DFT results

Bi2MoO6 in Pca21, no. 29 / r2SCAN+rVV10 / volume of the unit cell (36 atoms) 484.6 Å³ / volume per atom 13.46 Å³
PdNi3Au3In5 in P3m1, no. 156 / LDA / unit-cell volume (Z = 1) 217.3 Å³
BaIrIn2 in Cmcm, no. 63 / r2SCAN+rVV10 / unit cell volume 411.0 Å³ / number of formula units Z 4
HfTiFe4 in F-43m, no. 216 / GAM (remark: doubtful) / volume of the unit cell 343.5 Å³ / number of formula units Z 4
Zr2Ir2BiSb in P3m1, no. 156 / r2SCAN+D4 / cell volume (18 atoms) 387.7 Å³
PtO2 in Fd-3m / r2SCAN / conventional cell volume 668.6 Å³ / number of formula units Z 16
RaSrSTe in R3m, no. 160 / MS1 / cell volume (hexagonal axes) 445.2 Å³ / number of atoms in the cell 12
zinc-blende HgSe in F-43m / AM05 / volume of the unit cell (8 atoms) 241.3 Å³
Tl3ScF6 in Fm-3m, no. 225 / r2SCAN0 / unit cell volume 781.6 Å³ / number of atoms in the cell 40
Bi3As5Se12 in Pm, no. 6 / PBEsol / volume of the unit cell 515.1 Å³ / number of formula units Z 1
delafossite-type CuTaN2 / r2SCAN+rVV10 / unit-cell volume (hexagonal axes) 147.5 Å³ / number of atoms in the cell 12
Ga4AlP2As3 in I-4m2, no. 119 / GFN1-xTB (tight binding) / unit-cell volume (20 atoms) 457.5 Å³ / volume per atom 22.88 Å³